DFT results

compound	space group	case	theory	remark	result	lab value
BaPdH3	P63/mmc	-	r2SCAN	-	density 5.68 g/cm³; cohesive energy 3.06 eV/atom; states at Fermi level 0.37 per eV per atom	-
sphalerite-type CdTe	-	-1% [111] uniaxial strain	revPBE+D3(BJ)	-	hole mass (harmonic mean over directions) 0.175 m_e	unstrained CdTe (zincblende, F-43m): hole mass = 0.66 m_e
Mg$_2$Pd$_2$Sn	R$\bar{3}$m	-	r2SCAN	-	spin polarisation of the current, negative for the minority spin 0.0 %	-
ZnSiN$_2$	R$\bar{3}$m	+1.6% (0001) biaxial strain	PBEsol	doubtful	mean electron effective mass 0.43 m_e	-
Li$_2$MgSnSe$_4$	Pc	-	G0W0@r2SCAN (with r2SCAN's spin-orbit coupling added)	-	calculated least direct gap by G0W0 with spin-orbit coupling 3.47 eV; calculated excess of the least direct gap over the band gap by G0W0 with spin-orbit coupling 0.00 eV	-
LuFe$_2$HfO$_6$	P2$_1$	-	r2SCAN+U	-	volume 11.3 Å³/atom	-
NaSrLaBr6	P3	-	r2SCAN+rVV10	-	density 4.68 g/cm³; energy above competing phases -3 meV/atom; cohesive energy 4.03 eV/atom	-
MgTa$_3$H$_5$	Cm	-	r2SCAN	-	density 11.04 g/cm³; cohesive energy 4.32 eV/atom; states at Fermi level 0.129 per eV per atom	-